La$_3$TaO$_7$ in P-1 by r²SCAN => unit cell volume (Z = 2) 335.9 Å³
Ba$_2$ScOsO$_6$ in Cmcm by r²SCAN => unit cell volume 544.0 Å³, number of atoms in the cell 40
B$_2$NSb in R3m by r²SCAN => unit cell volume (hexagonal axes) 146.4 Å³, number of formula units Z 3
InGaAs$_2$ in F-43m by HSE => unit cell volume 1645 Å³, number of atoms in the cell 64
VNi$_2$Zn in Cmmm by PET-OMat-S (machine-learned potential) => unit cell volume (Z = 2) 95.71 Å³, volume per atom 11.96 Å³
CrO(OH) in R3m by r2SCAN+U => unit cell volume (hexagonal axes, 12 atoms) 104.3 Å³
rock-salt SnAs in Fm-3m by HSE => unit cell volume 188.4 Å³, number of atoms in the cell 8
Hg$_2$Mg$_3$Se$_4$Te in Imm2 by MACE-MPA-0 (machine-learned potential) => unit cell volume 599.1 Å³, number of formula units Z 2, volume per atom 29.96 Å³
Pb(HCO$_2$)$_2$ in P2$_1$2$_1$2$_1$ by r2SCAN+rVV10 => unit cell volume (Z = 4) 410.4 Å³
Mg$_2$Hg$_2$S$_3$Se in C2/m by GGA-PBEsol => unit cell volume 314.5 Å³, number of atoms in the cell 16
ZnSiN$_2$ in P3m1 by GGA-PBEsol => unit cell volume (4 atoms) 41.80 Å³, volume per atom 10.45 Å³
Ca$_2$Zn$_5$Si in Cmcm by r²SCAN => unit cell volume 607.0 Å³, number of atoms in the cell 32